DFT results

When Pm4HgS2 in Cmcm is calculated with r2SCAN+rVV10 (remark: 4f moments left out; the magnetic order is undecided), the total spin moment per formula unit is 0.81 μB.

We ran r2SCAN+rVV10 on PtIn6Ga2O8 in Fm-3m and found that its total spin moment per formula unit is 0.00 μB.

We ran r2SCAN meta-GGA on VAu5 in C2/m and found that its total spin moment per formula unit is 0.00 μB.

We ran GGA-PBE on Zr2Os2Si in C2/c and found that its total spin moment per formula unit is 0.00 μB.

We ran r2SCAN meta-GGA on LiGaSi2N4 in I-4 and found that its total spin moment per formula unit is 0.00 μB.

When TiGaAl2Sb4 in P-4m2 is calculated with GGA-PBE (remark: another spin order may be lower), the total spin moment per formula unit is 1.00 μB.

When ZnRh2O4 spinel is calculated with r2SCAN meta-GGA, the total spin moment per formula unit is 0.00 μB.

When LaAg in Pnma is calculated with r2SCAN meta-GGA, the total spin moment per formula unit is 0.00 μB.

We ran r2SCAN meta-GGA on TiTaC in P3m1 (remark: the magnetic order is undecided) and found that its total spin moment per formula unit is 0.50 μB.

When Mn3Ta6O11 in P-3m1 is calculated with r2SCAN meta-GGA, the total spin moment per formula unit is 0.00 μB.

When CdGeAsP in I212121 is calculated with r2SCAN meta-GGA, the total spin moment per formula unit is 0.00 μB.

When TlHgO2 in C2 is calculated with r2SCAN meta-GGA, the total spin moment per formula unit is 0.00 μB.

We ran r2SCAN meta-GGA on CoIrAl2 in P4/mmm and found that its total spin moment per formula unit is 0.42 μB.

When VSnNbS6 in Cm is calculated with HSE06+D3(BJ) (remark: another spin order may be lower), the total spin moment per formula unit is 1.99 μB.

We ran r2SCAN meta-GGA on CaNi3Pd2 in P6/mmm and found that its total spin moment per formula unit is 2.29 μB.

We ran r2SCAN meta-GGA on TlYSn2S4 in R3m and found that its total spin moment per formula unit is 0.00 μB.